| compound | space group | functional | volume per atom [Å^3/atom] |
|---|---|---|---|
| Ba3SiN3 | Cmce | r2SCAN+rVV10 | 25.6 |